DFT results

r²SCAN run on RaLa4Si3O13 (#173) finished: total magnetic moment = 0.00 μB/formula unit
r²SCAN run on EuSbO4 (P21/c) finished: total magnetic moment = 6.0 μB/formula unit